Simulation summary

Calculations on amorphous Sb20Te62Se18 with r2SCAN+rVV10 (remark: a learned potential made the glass) yield a ρ of 5.638 g/cc, a Young's modulus of 19.732 GPa, a CN_avg of 2.477, a mean bond distance of 2.804 Å and a ΔEf of 0.017 eV per atom.